{"compound": "NaLi3SiO4", "space_group": "I41/a", "system": "self-trapped hole", "method": "DFT (r2SCAN)", "trapping energy [eV]": 0.95, "level position above the VBM [eV]": 2.52, "distortion energy E_dist [eV]": 1.57}